DFT results

| Formula | Symmetry | System | Method | Remark | Result |
|---|---|---|---|---|---|
| K3Pb2Cl8 | P-1 | - | r2SCAN+rVV10 shifted to the HSE06 gap | - | theoretical excess of the optical onset over the energy gap 0.10 eV; absorption coefficient at 589 nm from direct transitions 0.45 per μm; η_max of an ideal 0.5 μm thick solar cell (direct transitions only) 10.9 % |
| HfNbMoAl | No. 216 | - | r2SCAN meta-GGA | - | ε″ (interband, 3 eV) 24; ε″ (interband, 5 eV) 7.9 |
| Sn2IF3 | C2221 | - | r2SCAN meta-GGA | - | E_above_hull 0.0 meV per atom; atomisation energy per atom 3.68 eV/atom; mass per unit volume 4.98 g/cm3; E_form (SOC) -1.931 eV/atom |
| C24H16N2 | No. 8 | - | r2SCAN+rVV10 | - | elastic stiffness C46 -2.4 GPa |
| BaFeCr2O8 | No. 12 | - | r2SCAN+U | - | average Bader charge of Ba 1.70 e; average Bader charge of Fe 1.69 e; average Bader charge of Cr 2.19 e; average Bader charge of O -0.97 e |
| TlMnScTe3 | No. 63 | - | r2SCAN+rVV10 | - | E_above_hull 9 meV per atom; atomisation energy per atom 3.82 eV/atom; mass per unit volume 6.40 g/cm3; E_form (SOC) -0.868 eV/atom |
| NbMoAg2Al4 | Pmm2 | neutral Mo-on-Al antisite (site 4 of 4), 32-atom cell | HSE06 hybrid DFT | - | mean density of states in a window of roughly ±0.4 eV centred on E_F 0.486 states/eV per atom |
| Ca6Si2NF | No. 225 | p-type transport | r2SCAN+SOC | The undoped crystal's own electrons and holes change the coefficient by 10 μV/K or more up to 10¹⁸ per cm³ at 600 K and up to 10¹⁹ at 900 K, and the second set's often at heavier doping and lower temperature too. Those values hang on the gap, and on giving electrons and holes the same relaxation time. r2SCAN usually makes a gap too narrow. HSE06 gives these bands a gap of 0.66 eV | S (300 K, doping 1e+18 cm⁻³) 408 μV/K; S (300 K, doping 1e+19 cm⁻³) 220 μV/K; S (300 K, doping 1e+20 cm⁻³) 79 μV/K; S (300 K, doping 1e+21 cm⁻³) 24 μV/K |